formula & space group & method & result \\
\hline
K$_2$SrP$_4$O$_{12}$ & No. 82 & HSE06 & unit cell volume 581.4 Å³; number of formula units Z 2; volume per atom 15.30 Å³ \\
TaVAl6 & Amm2 & PET-OMAD-S (machine-learned potential) & unit cell volume 721.9 Å³; number of atoms in the cell 48 \\